cubic intermetallic HfRuIrZn in F-43m, No. 216 by r2SCAN → unit-cell volume 244.3 Å³, number of atoms in the cell 16
rhombohedral intermetallic ScZr3Fe8 in R3m, No. 160 by r2SCAN → conventional cell volume (hexagonal axes) 533.5 Å³, number of atoms in the cell 36, volume per atom 14.82 Å³
monoclinic intermetallic Zr5Nb in C2/m, No. 12 by HSE06 → cell volume V (12 atoms) 267.8 Å³
AlCu in Pmma by SevenNet-0 (machine-learned potential) → unit cell volume 53.26 Å³, number of formula units Z 2
rhombohedral Cu2Ti3P6TeO24 in R3, No. 146 by r2SCAN → unit cell volume (hexagonal axes, 108 atoms) 1374 Å³, volume per atom 12.72 Å³
rhombohedral intermetallic Nb2WMo2 in R-3m, No. 166 by PBEsol → cell volume (hexagonal axes) 242.3 Å³, number of formula units Z 3
orthorhombic PSeS in Fdd2, No. 43 by r2SCAN → conventional cell volume (Z = 16) 1311 Å³, volume per atom 27.32 Å³
LiAuGa in Fmmm by r2SCAN → volume of the conventional unit cell 415.0 Å³, number of atoms in the cell 24, volume per atom 17.29 Å³
rhombohedral Hf7N8 (hafnium nitride) in R-3m, No. 166 by r2SCAN+rVV10 → volume of the unit cell (hexagonal axes, Z = 3) 529.6 Å³
CsKNa2Mg4P4 in I4mm by N12 → unit-cell volume 588.5 Å³, number of formula units Z 2, volume per atom 24.52 Å³
orthorhombic intermetallic TaNi5 in Cmmm, No. 65 by r2SCAN → unit cell volume 137.9 Å³, number of atoms in the cell 12, volume per atom 11.49 Å³
cubic intermetallic LiNbOsSn in F-43m, No. 216 by PBEsol → cell volume (16 atoms) 249.1 Å³
Al3AsSb2 in I-4m2 by PW91 → unit cell volume 338.8 Å³, number of formula units Z 2
HfTa2N in P4/nmm by HSE12s+SOC → unit cell volume 120.8 Å³, number of formula units Z 2, volume per atom 15.10 Å³
monoclinic Sr2BiSbO2Te3 in Cm, No. 8 by HSE06 → conventional cell volume (18 atoms) 504.6 Å³
orthorhombic Ba2TiSnO6 (barium titanium tin oxide) in Pmm2, No. 25 by PET-OMAD-S (machine-learned potential) → unit cell volume 134.2 Å³, number of formula units Z 1